* tetragonal intermetallic TaPd₁₂In₃ (P4/mmm, no. 123): r2SCAN (remark: metallic, and in good metals electrons carry most of the heat) B/G 2.68, longitudinal elastic wave velocity (vl) 4.65 km/s, S-wave velocity VS 2.32 km/s, average sound velocity 2.60 km/s, ΘD 309 K, κ_min 0.82 W m-1 K-1